Computed values

| formula | space group | functional | result |
|---|---|---|---|
| α-Sn | Fd-3m | PBE | conventional cell volume (8 atoms) 294.7 Å³ |
| LaRu2P2 | I4/mmm | r2SCAN | conventional cell volume 177.7 Å³; number of formula units Z 2 |
| rhombohedral KNbO3 | R3m | MACE-MPA-0 (machine-learned potential) | conventional cell volume (hexagonal axes) 205.8 Å³; number of formula units Z 3; volume per atom 13.72 Å³ |
| AgZn2AlSe4 | I-42m, #121 | LDA | conventional cell volume (Z = 2) 358.6 Å³ |
| Cs2HgO2 | I4/mmm, #139 | PBE | conventional cell volume 299.2 Å³; number of formula units Z 2 |
| NiCu2Zn | P4/mmm, #123 | MS2 | conventional cell volume 45.44 Å³; number of formula units Z 1 |
| Sr3GeSe | P3m1 | PBEsol | conventional cell volume 168.0 Å³; number of atoms in the cell 5 |
| Ta2O5 (tantalum(V) oxide) | Pmma, #51 | r2SCAN | conventional cell volume 174.2 Å³; number of formula units Z 2 |